orthorhombic Ti3B4 (Immm) by isotropic Eliashberg theory in r2SCAN → superconducting temperature by isotropic Eliashberg theory in r2SCAN, with any correction for spin-orbit coupling 0.0 K